DFT results

perovskite DyCrO3, T/K = 300 / r2SCAN+U / a-axis lattice thermal conductivity 9.9 W/m-K / lattice contribution to the b-axis thermal conductivity 9.1 W/m-K / lattice part of the thermal conductivity along c 9.3 W/m-K
BaYCuFeO5 [P4mm, tetragonal], T/K = 300 / r2SCAN+U / a-axis lattice thermal conductivity 6.1 W/m-K / lattice contribution to the b-axis thermal conductivity 6.1 W/m-K / lattice part of the thermal conductivity along c 2.5 W/m-K
D03-ordered Fe3Co, T/K = 600 / r²SCAN (remark: metallic, and in good metals electrons carry most of the heat; by PBEsol, their part is 130 W/(m K) at 300 K; the lattice part leaves out scattering by electrons, so may be too high) / phononic part of the thermal conductivity 38 W/m-K / monoisotopic lattice thermal conductivity 38 W/m-K / lattice thermal conductivity including grain-boundary scattering (100 nm grains) 29 W/m-K / lattice thermal diffusivity (D_lat) 11 mm²/s / volumetric heat capacity at constant volume 3.53 MJ/(m³ K) / heat-capacity-weighted anharmonic phonon linewidth as a percentage of frequency 0.50
YZnAsO [P4/nmm, tetragonal], T/K = 300 / r²SCAN / a-axis lattice thermal conductivity 6.5 W/m-K / lattice contribution to the b-axis thermal conductivity 6.5 W/m-K / lattice part of the thermal conductivity along c 3.0 W/m-K
C2H6MnO6P2 [P-1], at 300 K / r2SCAN+rVV10 / phononic part of the thermal conductivity 2.1 W/m-K / monoisotopic lattice thermal conductivity 2.1 W/m-K / lattice thermal conductivity including grain-boundary scattering (100 nm grains) 1.8 W/m-K / lattice thermal diffusivity (D_lat) 1.0 mm²/s / volumetric heat capacity at constant volume 2.08 MJ/(m³ K) / heat-capacity-weighted anharmonic phonon linewidth as a percentage of frequency 4.8
hexagonal antiperovskite Ba3BiN, T/K = 300 / r2SCAN+rVV10 / phononic part of the thermal conductivity 1.5 W/m-K / monoisotopic lattice thermal conductivity 1.5 W/m-K / lattice thermal conductivity including grain-boundary scattering (100 nm grains) 1.3 W/m-K / lattice thermal diffusivity (D_lat) 1.3 mm²/s / volumetric heat capacity at constant volume 1.18 MJ/(m³ K) / heat-capacity-weighted anharmonic phonon linewidth as a percentage of frequency 4.2
Rb2TlBi [P2_1/m, monoclinic], T/K = 300 / r2SCAN+rVV10 / phononic part of the thermal conductivity 0.58 W/m-K / monoisotopic lattice thermal conductivity 0.58 W/m-K / lattice thermal conductivity including grain-boundary scattering (100 nm grains) 0.44 W/m-K / lattice thermal diffusivity (D_lat) 0.63 mm²/s / volumetric heat capacity at constant volume 0.92 MJ/(m³ K) / heat-capacity-weighted anharmonic phonon linewidth as a percentage of frequency 4.6
spinel MgCo2O4, T/K = 600 / r2SCAN+U / phononic part of the thermal conductivity 27 W/m-K / monoisotopic lattice thermal conductivity 28 W/m-K / lattice thermal conductivity including grain-boundary scattering (100 nm grains) 15 W/m-K / lattice thermal diffusivity (D_lat) 7.0 mm²/s / volumetric heat capacity at constant volume 3.93 MJ/(m³ K) / heat-capacity-weighted anharmonic phonon linewidth as a percentage of frequency 0.94
half-Heusler DyPtSb, T/K = 600 / r²SCAN / phononic part of the thermal conductivity 2.7 W/m-K / monoisotopic lattice thermal conductivity 2.7 W/m-K / lattice thermal conductivity including grain-boundary scattering (100 nm grains) 2.1 W/m-K / lattice thermal diffusivity (D_lat) 1.5 mm²/s / volumetric heat capacity at constant volume 1.74 MJ/(m³ K) / heat-capacity-weighted anharmonic phonon linewidth as a percentage of frequency 2.0
Ag3VSeS3 [R3m, rhombohedral], T/K = 300 / r2SCAN+rVV10 / phononic part of the thermal conductivity 1.2 W/m-K / monoisotopic lattice thermal conductivity 1.2 W/m-K / lattice thermal conductivity including grain-boundary scattering (100 nm grains) 0.82 W/m-K / lattice thermal diffusivity (D_lat) 0.86 mm²/s / volumetric heat capacity at constant volume 1.44 MJ/(m³ K) / heat-capacity-weighted anharmonic phonon linewidth as a percentage of frequency 5.4
La2EuS4 [I-42d, tetragonal], T/K = 300 / r²SCAN / phononic part of the thermal conductivity 2.1 W/m-K / monoisotopic lattice thermal conductivity 2.1 W/m-K / lattice thermal conductivity including grain-boundary scattering (100 nm grains) 1.4 W/m-K / lattice thermal diffusivity (D_lat) 1.3 mm²/s / volumetric heat capacity at constant volume 1.63 MJ/(m³ K) / heat-capacity-weighted anharmonic phonon linewidth as a percentage of frequency 2.3
Ba4Cu3SnO9 [Pm-3n], at 300 K / r²SCAN / phononic part of the thermal conductivity 3.6 W/m-K / monoisotopic lattice thermal conductivity 3.6 W/m-K / lattice thermal conductivity including grain-boundary scattering (100 nm grains) 2.7 W/m-K / lattice thermal diffusivity (D_lat) 1.5 mm²/s / volumetric heat capacity at constant volume 2.38 MJ/(m³ K) / heat-capacity-weighted anharmonic phonon linewidth as a percentage of frequency 2.6
CaY2Te4 [P2/m], at 600 K / r2SCAN+rVV10 / phononic part of the thermal conductivity 1.8 W/m-K / monoisotopic lattice thermal conductivity 1.8 W/m-K / lattice thermal conductivity including grain-boundary scattering (100 nm grains) 1.4 W/m-K / lattice thermal diffusivity (D_lat) 1.5 mm²/s / volumetric heat capacity at constant volume 1.20 MJ/(m³ K) / heat-capacity-weighted anharmonic phonon linewidth as a percentage of frequency 2.8
AgNiPd2O6 [C2/m], at 600 K / r2SCAN+U / phononic part of the thermal conductivity 3.2 W/m-K / monoisotopic lattice thermal conductivity 3.2 W/m-K / lattice thermal conductivity including grain-boundary scattering (100 nm grains) 3.0 W/m-K / lattice thermal diffusivity (D_lat) 1.1 mm²/s / volumetric heat capacity at constant volume 2.92 MJ/(m³ K) / heat-capacity-weighted anharmonic phonon linewidth as a percentage of frequency 4.0
CdI2-type VCl2, T/K = 300 / r2SCAN+U+rVV10 / a-axis lattice thermal conductivity 20 W/m-K / lattice contribution to the b-axis thermal conductivity 20 W/m-K / lattice part of the thermal conductivity along c 1.7 W/m-K
CuCdAlS3 [Cm, monoclinic], T/K = 600 / r²SCAN / a-axis lattice thermal conductivity 2.2 W/m-K / lattice contribution to the b-axis thermal conductivity 3.0 W/m-K / lattice part of the thermal conductivity along c 2.2 W/m-K